{"formula": "Au3Al2", "sg": "Pnma", "xc": "r²SCAN", "energy above hull [meV/atom]": 7, "cohesive energy [eV/atom]": 3.85, "states at Fermi level [per eV per atom]": 0.21, "unenhanced Sommerfeld coefficient [mJ/(mol K²)]": 2.45, "density [g/cm³]": 12.11, "formation energy with spin-orbit coupling [eV/atom]": -0.385}